According to r²SCAN, LaAu2Zn5 intermetallic (Immm) (remark: metallic, and in good metals electrons carry most of the heat) has a bulk over shear modulus of 3.92, a longitudinal sound speed of 3.56 km/s, a transverse sound speed of 1.55 km/s, a mean sound speed of 1.76 km/s, a Debye temperature of 197 K and a minimum lattice thermal conductivity of 0.53 W/(m K).